First-principles data

Formula, Space group, Case, Theory, Remark, Result
monoclinic CaAl2SiO6, Cc, "N_O defect, Wyckoff site 4a, x = 0.4, y = 0.09, z = 0.63", r²SCAN with HSE06 band edges, further charges may be stable, zero-phonon energy for electron capture at a centre of charge 0 4.44 eV; E_rel (e⁻ capture at q = 0) 1.41 eV; avg. phonon energy (e⁻ capture at q = 0) 82 meV; lower-bound Huang-Rhys factor for capture of an electron by the defect with charge 0 17.1; PL peak position for radiative electron capture by the 0 charge state 3.03 eV
monoclinic Mg3In2Sn2, C2/m, -, r2SCAN, -, volume-specific absorption cross-section σ_abs/V of a small sphere in H₂O (400–700 nm) 9.1 μm²/μm³; volume-specific absorption cross-section σ_abs/V of a small sphere in H₂O (700–1350 nm) 3.9 μm²/μm³
tetragonal AgCd2GaS4, I-42m, Ga_Cd defect, HSE06, -, (+1/0) donor level above the valence band 2.07 eV; (+1/0) donor level below the conduction band 0.03 eV
tetragonal MnCoGa2, P4/mmm, (103) slab, r2SCAN, -, work function 4.41 eV